Computed values

## IrLi6NaO6 (space group C2/m)
r2SCAN shifted to the HSE06 gap results
lowest photon energy with direct absorption coefficient α_dir ≥ 10 μm⁻¹: 1.77 eV
theoretical maximum power conversion efficiency of a 0.5 μm thick solar cell from direct absorption: 23.9 %